{"compound": "Au₄LaSb", "space_group": "F4̄3m, no. 216", "method": "mBEEF", "E_form [eV atom⁻¹]": -0.55}
{"compound": "Pd2Cu5Ag", "space_group": "I4/mmm", "method": "r²SCAN", "Pd 4d partial density of states at the Fermi level per eV per Pd atom": 0.17, "Cu 3d partial density of states at the Fermi level per eV per Cu atom": 0.13, "Ag 4d partial density of states at the Fermi level per eV per Ag atom": 0.066}
{"compound": "Ca₄Ni₂Zn₃(100) slab", "space_group": "C2/m, no. 12", "system": "terminated by Ca over Zn", "method": "r²SCAN", "electron work function [eV]": 2.59}
{"compound": "HfO₆SnTi", "space_group": "P4₂nm, no. 102", "system": "at T = 600 K", "method": "r²SCAN", "median mean free path Λ of thermal energy carriers [nm]": 13, "median vg (heat carriers) [km s⁻¹]": 3.4, "median τph (heat carriers) [ps]": 3.4}
{"compound": "AgBiF₄", "space_group": "I4₁/amd, no. 141", "system": "biaxial ε∥ = +1.6%, (001) plane", "method": "PBEsol", "softest optical mode frequency at q = 0 (negative if unstable) [cm^-1]": 31.09}
{"compound": "Co₂FeNNi", "space_group": "P4/mmm, no. 123", "method": "r2SCAN + SOC", "nickel orbital moment m_orb for S ∥ a [Bohr magnetons]": 0.057, "nitrogen orbital moment m_orb for S ∥ a [Bohr magnetons]": 0.002}
{"compound": "monoclinic zinc tungsten oxide", "method": "BEEF-vdW", "E_form [eV atom⁻¹]": -1.94, "lab value": "formation enthalpy = -1230.9 kJ/mol (monoclinic, 298 K)"}
{"compound": "FeO₆SbTi", "space_group": "P4₂nm, no. 102", "method": "r2SCAN+U", "net magnetization [Bohr magnetons per atom]": 0.00}
{"compound": "magnesium metaborate", "space_group": "C2/c, no. 15", "method": "r²SCAN", "crystal density [g cm⁻³]": 3.33, "energy relative to the most stable decomposition products [meV/atom]": 34, "cohesive energy per atom [eV atom⁻¹]": 6.36}
{"compound": "CaGe₂NiRu", "space_group": "I4̄m2, no. 119", "method": "r²SCAN", "ε′(633 nm)": 0.66, "imaginary part of the dielectric function at 633 nm": 14}
{"compound": "CAS2", "space_group": "P3̄c1, no. 165", "method": "r²SCAN", "ε(0)": 6.1, "lab value": "CaAl2Si2O8 (P-1): static permittivity = 7.4 (ceramic, at microwave frequency)"}
{"compound": "Ca7Bi3O2", "space_group": "Cmmm", "method": "r2SCAN+rVV10", "DOS at the Fermi level [per eV per atom]": 0.32}
{"compound": "BaAu2F12", "space_group": "P-4m2", "system": "electrons", "method": "r2SCAN + SOC", "Seebeck coefficient S at T = 600 K and doping concentration 1e+18 cm⁻³ [uV/K]": -732, "Seebeck coefficient S at T = 600 K and doping concentration 1e+19 cm⁻³ [uV/K]": -533, "Seebeck coefficient S at T = 600 K and doping concentration 1e+20 cm⁻³ [uV/K]": -336, "Seebeck coefficient S at T = 600 K and doping concentration 1e+21 cm⁻³ [uV/K]": -146}
{"compound": "AlAs (001) contacted by TaSi₂", "method": "r²SCAN", "interfacial energy [J m-2]": 1.83}
{"compound": "C₈H₁₄CdCl₂N₆O₂", "space_group": "P1̄, no. 2", "method": "r2SCAN+rVV10", "energy above the hull (EAH) [meV/atom]": 132, "cohesive energy per atom [eV atom⁻¹]": 4.42, "crystal density [g cm⁻³]": 2.05}
{"compound": "Hg₃MgTe₄(110) slab", "space_group": "Pmn2₁, no. 31", "system": "terminated by MgTe over HgTe, from the bulk band edges", "method": "r2SCAN+rVV10", "VBM depth below vacuum [eV]": 5.24}
{"compound": "thorium nitride bromide", "space_group": "P4/nmm, no. 129", "system": "O_{N}, at the defect's most favorable μ limit", "method": "r2SCAN+rVV10 with HSE06 band edges", "remark": "further charges may be stable", "defect formation energy with EF halfway between the VBM and CBM [eV]": -1.56}
{"compound": "NbNi₂Sb", "space_group": "P6₃/mmc, no. 194", "method": "r²SCAN", "magnitude of e²qQ/h at the Nb site [MHz]": 23.3, "highest zero-field quadrupole resonance frequency of the Nb nuclei [MHz]": 3.88, "principal EFG component Vzz at the Sb site [×10²¹ V/m²]": 0.33, "Sb quadrupolar asymmetry parameter ηQ": 0.00, "magnitude of e²qQ/h at the Sb site [MHz]": 4.33, "highest zero-field quadrupole resonance frequency of the Sb nuclei [MHz]": 1.30}
{"compound": "InS₂Sc", "space_group": "P6₃/mmc, no. 194", "system": "-4.5% biaxial (0001) strain at constant perpendicular cell length", "method": "PET-OMAD-S (machine-learned potential)", "softest optical mode frequency at q = 0 (negative if unstable) [cm^-1]": 44.34}
{"compound": "Li₂S₂SiTe₂Zn", "space_group": "C2, no. 5", "method": "SG4", "E_form [eV atom⁻¹]": -0.67}
{"compound": "GaP₀.₅₆₂₅Sb₀.₄₃₇₅/Cd₀.₁₂₅Mg₀.₈₇₅S heterojunction, strained to GaAs (110)", "method": "HSE06 + SOC", "VBO (GaP₀.₅₆₂₅Sb₀.₄₃₇₅ − Cd₀.₁₂₅Mg₀.₈₇₅S) [eV]": 2.740, "computed Eg(GaP₀.₅₆₂₅Sb₀.₄₃₇₅) [eV]": 1.209, "computed Eg(Cd₀.₁₂₅Mg₀.₈₇₅S) [eV]": 4.055}
{"compound": "Cu3Au-type Ir₃V", "system": "uniaxially strained by +1.5% along [001]", "method": "PBEsol", "softest optical mode frequency at q = 0 (negative if unstable) [cm^-1]": 114.0}
{"compound": "Au₄Nb", "space_group": "I4/mmm, no. 139", "method": "r²SCAN", "shear modulus μ [GPa]": 29.7, "modulus of elasticity [GPa]": 83.9, "ν": 0.41, "crystal density [g cm⁻³]": 16.7, "hydrostatic bulk modulus [GPa]": 161, "universal anisotropy index A^U": 1.4}
{"compound": "Cl₃Cs₂FH₂", "space_group": "Fmm2, no. 42", "method": "r2SCAN+rVV10", "principal EFG component Vzz at the Cs site [×10²¹ V/m²]": 5.92, "Cs quadrupolar asymmetry parameter ηQ": 0.04, "magnitude of e²qQ/h at the Cs site [MHz]": 0.491, "highest zero-field quadrupole resonance frequency of the Cs nuclei [MHz]": 0.105, "principal EFG component Vzz at the F site [×10²¹ V/m²]": 18.8, "F quadrupolar asymmetry parameter ηQ": 0.00}